Computed values

delafossite copper scandium oxide (R-3m) was studied in r²SCAN, where its one-dimensional root-mean-square displacement of oxygen at 0 K equals 5.2 pm, its one-dimensional root-mean-square displacement of oxygen at room temperature equals 7.7 pm, its one-dimensional root-mean-square displacement of scandium at 0 K equals 4.2 pm, its one-dimensional root-mean-square displacement of scandium at room temperature equals 7.7 pm, its one-dimensional root-mean-square displacement of copper at 0 K equals 5.2 pm and its one-dimensional root-mean-square displacement of copper at room temperature equals 12.3 pm.
HoO2H2Cl (P21/m) was studied in r²SCAN, where its one-dimensional root-mean-square displacement of hydrogen at 0 K equals 13.8 pm, its one-dimensional root-mean-square displacement of hydrogen at room temperature equals 16.1 pm, its one-dimensional root-mean-square displacement of oxygen at 0 K equals 5.7 pm, its one-dimensional root-mean-square displacement of oxygen at room temperature equals 8.7 pm, its one-dimensional root-mean-square displacement of chlorine at 0 K equals 5.7 pm and its one-dimensional root-mean-square displacement of chlorine at room temperature equals 10.6 pm.
AlZnON (Pmc21) was studied in r²SCAN, where its one-dimensional root-mean-square displacement of nitrogen at 0 K equals 5.0 pm, its one-dimensional root-mean-square displacement of nitrogen at room temperature equals 6.7 pm, its one-dimensional root-mean-square displacement of oxygen at 0 K equals 5.1 pm, its one-dimensional root-mean-square displacement of oxygen at room temperature equals 6.9 pm, its one-dimensional root-mean-square displacement of aluminum at 0 K equals 4.2 pm and its one-dimensional root-mean-square displacement of aluminum at room temperature equals 6.1 pm.
Within r²SCAN, ZnSnAsP (I212121) is found to have a one-dimensional root-mean-square displacement of tin at 0 K of 3.8 pm and a one-dimensional root-mean-square displacement of tin at room temperature of 9.1 pm.